Hg3S2F2 [I213, No. 199]; DFT-r2SCAN; calculated minimum direct band gap with spin-orbit coupling 2.58 eV